HSE06 gives LiHgI3 (space group Cmc21, orthorhombic) a calculated monolayer bandgap Eg of 2.83 eV.
HSE06 gives Sn2TeSe6 (space group C2/m, monoclinic) a calculated monolayer bandgap Eg of 1.06 eV.
HSE06 gives CeCu2Cl6 (space group R3) a calculated monolayer bandgap Eg of 1.73 eV.
HSE06 predicts that CrSnSe3 (space group R-3, rhombohedral) has a calculated monolayer bandgap Eg of 1.52 eV.